With DFT-r2SCAN, we obtain for BiO6ScZn2 (space group R3, rhombohedral) (at 300 K) a frequency at which the normalised accumulated lattice thermal conductivity for 100 nm crystallites reaches 50% of 60 cm-1 and a frequency at which the normalised accumulated lattice thermal conductivity for 100 nm crystallites reaches 90% of 239 cm-1. With r2SCAN+rVV10, we obtain for chalcopyrite CdSb2Sn (at 600 K) a frequency at which the normalised accumulated lattice thermal conductivity for 100 nm crystallites reaches 50% of 32 cm-1 and a frequency at which the normalised accumulated lattice thermal conductivity for 100 nm crystallites reaches 90% of 93 cm-1. Calculations on CrMoO6Si (space group P42nm, tetragonal) (at 600 K) with r2SCAN+U yield a frequency at which the normalised accumulated lattice thermal conductivity for 100 nm crystallites reaches 50% of 135 cm-1 and a frequency at which the normalised accumulated lattice thermal conductivity for 100 nm crystallites reaches 90% of 319 cm-1. Calculations on YScS3 (space group Pnma) (at 600 K) with DFT-r2SCAN yield a frequency at which the normalised accumulated lattice thermal conductivity for 100 nm crystallites reaches 50% of 82 cm-1 and a frequency at which the normalised accumulated lattice thermal conductivity for 100 nm crystallites reaches 90% of 234 cm-1. Calculations on NaGe2N3 (space group Cmc21) (at 300 K) with DFT-r2SCAN yield a frequency at which the normalised accumulated lattice thermal conductivity for 100 nm crystallites reaches 50% of 118 cm-1 and a frequency at which the normalised accumulated lattice thermal conductivity for 100 nm crystallites reaches 90% of 261 cm-1. Calculations on ordered Mg0.4Cd0.2Zn0.4Te (space group I-4m2, tetragonal) (at 300 K) with r2SCAN+rVV10 yield a frequency at which the normalised accumulated lattice thermal conductivity for 100 nm crystallites reaches 50% of 47 cm-1 and a frequency at which the normalised accumulated lattice thermal conductivity for 100 nm crystallites reaches 90% of 91 cm-1. With DFT-r2SCAN, we obtain for Ge2HfO7Sr (space group C2, monoclinic) (at 600 K) a frequency at which the normalised accumulated lattice thermal conductivity for 100 nm crystallites reaches 50% of 82 cm-1 and a frequency at which the normalised accumulated lattice thermal conductivity for 100 nm crystallites reaches 90% of 303 cm-1. With DFT-r2SCAN, we obtain for CuMgO8S2 (space group P21/c, monoclinic) (at 300 K) a frequency at which the normalised accumulated lattice thermal conductivity for 100 nm crystallites reaches 50% of 76 cm-1 and a frequency at which the normalised accumulated lattice thermal conductivity for 100 nm crystallites reaches 90% of 221 cm-1. With r2SCAN+rVV10, we obtain for ordered In0.25Al0.75Te (space group P63mc, hexagonal) (at 300 K) a frequency at which the normalised accumulated lattice thermal conductivity for 100 nm crystallites reaches 50% of 61 cm-1 and a frequency at which the normalised accumulated lattice thermal conductivity for 100 nm crystallites reaches 90% of 92 cm-1. With DFT-r2SCAN, we obtain for monoclinic lanthanum phosphate (at 300 K) a frequency at which the normalised accumulated lattice thermal conductivity for 100 nm crystallites reaches 50% of 70 cm-1 and a frequency at which the normalised accumulated lattice thermal conductivity for 100 nm crystallites reaches 90% of 247 cm-1. Calculations on Ba3In2P4 (space group Pnnm, orthorhombic) (at 300 K) with r2SCAN+rVV10 yield a frequency at which the normalised accumulated lattice thermal conductivity for 100 nm crystallites reaches 50% of 50 cm-1 and a frequency at which the normalised accumulated lattice thermal conductivity for 100 nm crystallites reaches 90% of 105 cm-1. Calculations on Ba3P3N7 (space group P2/c) (at 300 K) with DFT-r2SCAN yield a frequency at which the normalised accumulated lattice thermal conductivity for 100 nm crystallites reaches 50% of 60 cm-1 and a frequency at which the normalised accumulated lattice thermal conductivity for 100 nm crystallites reaches 90% of 517 cm-1. With DFT-r2SCAN, we obtain for BCsO8P2Zn (space group P-1, triclinic) (at 300 K) a frequency at which the normalised accumulated lattice thermal conductivity for 100 nm crystallites reaches 50% of 52 cm-1 and a frequency at which the normalised accumulated lattice thermal conductivity for 100 nm crystallites reaches 90% of 589 cm-1. Calculations on MgO6RuSb (space group P42nm, tetragonal) (at 600 K) with DFT-r2SCAN yield a frequency at which the normalised accumulated lattice thermal conductivity for 100 nm crystallites reaches 50% of 102 cm-1 and a frequency at which the normalised accumulated lattice thermal conductivity for 100 nm crystallites reaches 90% of 254 cm-1. Calculations on Cs2UO4 (space group I4/mmm) (at 600 K) with DFT-r2SCAN yield a frequency at which the normalised accumulated lattice thermal conductivity for 100 nm crystallites reaches 50% of 75 cm-1 and a frequency at which the normalised accumulated lattice thermal conductivity for 100 nm crystallites reaches 90% of 488 cm-1. Calculations on Ca3P2 (space group Ia-3) (at 600 K) with r2SCAN+rVV10 yield a frequency at which the normalised accumulated lattice thermal conductivity for 100 nm crystallites reaches 50% of 57 cm-1 and a frequency at which the normalised accumulated lattice thermal conductivity for 100 nm crystallites reaches 90% of 170 cm-1. With r2SCAN+rVV10, we obtain for MgSb2Sr2 (space group Cmc21, orthorhombic) (at 600 K) a frequency at which the normalised accumulated lattice thermal conductivity for 100 nm crystallites reaches 50% of 43 cm-1 and a frequency at which the normalised accumulated lattice thermal conductivity for 100 nm crystallites reaches 90% of 93 cm-1. Calculations on Bi4O11Ru2 (space group P-1, triclinic) (at 300 K) with DFT-r2SCAN yield a frequency at which the normalised accumulated lattice thermal conductivity for 100 nm crystallites reaches 50% of 43 cm-1 and a frequency at which the normalised accumulated lattice thermal conductivity for 100 nm crystallites reaches 90% of 291 cm-1. With r2SCAN+rVV10, we obtain for AsCaRb (space group P4/nmm, tetragonal) (at 600 K) a frequency at which the normalised accumulated lattice thermal conductivity for 100 nm crystallites reaches 50% of 75 cm-1 and a frequency at which the normalised accumulated lattice thermal conductivity for 100 nm crystallites reaches 90% of 207 cm-1. Calculations on FeGaHfIr (space group F-43m, cubic) (at 300 K) with DFT-r2SCAN yield a frequency at which the normalised accumulated lattice thermal conductivity for 100 nm crystallites reaches 50% of 91 cm-1 and a frequency at which the normalised accumulated lattice thermal conductivity for 100 nm crystallites reaches 90% of 178 cm-1. With r2SCAN+U, we obtain for Nd3FeO6 (space group Cmc21) (at 600 K) a frequency at which the normalised accumulated lattice thermal conductivity for 100 nm crystallites reaches 50% of 55 cm-1 and a frequency at which the normalised accumulated lattice thermal conductivity for 100 nm crystallites reaches 90% of 185 cm-1. Calculations on thorium tritelluride (ThTe3) (space group P21/m, monoclinic) (at 300 K) with r2SCAN+rVV10 yield a frequency at which the normalised accumulated lattice thermal conductivity for 100 nm crystallites reaches 50% of 35 cm-1 and a frequency at which the normalised accumulated lattice thermal conductivity for 100 nm crystallites reaches 90% of 90 cm-1. Calculations on ordered Mg0.8Zn0.2O (space group C2/m, monoclinic) (at 300 K) with DFT-r2SCAN yield a frequency at which the normalised accumulated lattice thermal conductivity for 100 nm crystallites reaches 50% of 226 cm-1 and a frequency at which the normalised accumulated lattice thermal conductivity for 100 nm crystallites reaches 90% of 437 cm-1. Calculations on Ba2BiFeO6 (space group Fm-3m, cubic) (at 300 K) with r2SCAN+U yield a frequency at which the normalised accumulated lattice thermal conductivity for 100 nm crystallites reaches 50% of 103 cm-1 and a frequency at which the normalised accumulated lattice thermal conductivity for 100 nm crystallites reaches 90% of 293 cm-1. With DFT-r2SCAN, we obtain for Na3SbO4 (space group P2/c) (at 300 K) a frequency at which the normalised accumulated lattice thermal conductivity for 100 nm crystallites reaches 50% of 79 cm-1 and a frequency at which the normalised accumulated lattice thermal conductivity for 100 nm crystallites reaches 90% of 392 cm-1. Calculations on Cd2MgS3 (space group Imm2, orthorhombic) (at 300 K) with DFT-r2SCAN yield a frequency at which the normalised accumulated lattice thermal conductivity for 100 nm crystallites reaches 50% of 49 cm-1 and a frequency at which the normalised accumulated lattice thermal conductivity for 100 nm crystallites reaches 90% of 135 cm-1. With DFT-r2SCAN, we obtain for Ru2HfSi (space group Fm-3m) (at 300 K) a frequency at which the normalised accumulated lattice thermal conductivity for 100 nm crystallites reaches 50% of 125 cm-1 and a frequency at which the normalised accumulated lattice thermal conductivity for 100 nm crystallites reaches 90% of 222 cm-1. Calculations on Mg3SiO4F2 (space group Pnma) (at 600 K) with DFT-r2SCAN yield a frequency at which the normalised accumulated lattice thermal conductivity for 100 nm crystallites reaches 50% of 109 cm-1 and a frequency at which the normalised accumulated lattice thermal conductivity for 100 nm crystallites reaches 90% of 276 cm-1. Calculations on CuGa5O8 (space group F-43m, cubic) (at 300 K) with DFT-r2SCAN yield a frequency at which the normalised accumulated lattice thermal conductivity for 100 nm crystallites reaches 50% of 103 cm-1 and a frequency at which the normalised accumulated lattice thermal conductivity for 100 nm crystallites reaches 90% of 355 cm-1. With r2SCAN+U, we obtain for olivine-type CaGeMnO4 (at 300 K) a frequency at which the normalised accumulated lattice thermal conductivity for 100 nm crystallites reaches 50% of 74 cm-1 and a frequency at which the normalised accumulated lattice thermal conductivity for 100 nm crystallites reaches 90% of 185 cm-1. Calculations on Cd3PCl3 (space group P-3m1) (at 300 K) with r2SCAN+rVV10 yield a frequency at which the normalised accumulated lattice thermal conductivity for 100 nm crystallites reaches 50% of 34 cm-1 and a frequency at which the normalised accumulated lattice thermal conductivity for 100 nm crystallites reaches 90% of 150 cm-1. Calculations on spinel magnesium ferrite (at 600 K) with r2SCAN+U yield a frequency at which the normalised accumulated lattice thermal conductivity for 100 nm crystallites reaches 50% of 97 cm-1 and a frequency at which the normalised accumulated lattice thermal conductivity for 100 nm crystallites reaches 90% of 276 cm-1.